DFT results

| Compound | Space group | Method | Electron drift mobility in the PV cell [cm2/V·s] | Hole mobility in the cell [cm2/V·s] |
|---|---|---|---|---|
| Ag2CdGeTe4 | I-4 | AMSET (on r2SCAN's bands) | 5695.7 | 119.4 |